First-principles data

When Rb2HPO4 in P21 is calculated with DFT (r2SCAN), the energy above hull is 0.0 meV/atom, the cohesive energy is 4.50 eV/atom and the density is 3.34 g/cm³.